DFT results

OFR2 run on calcium magnesium rhodium oxide Ca₂MgRhO₆ (#148), -3.6% equibiaxial strain in (0001) (remark: not the ground state) finished: theoretical VBM–CBM gap = 0.0 eV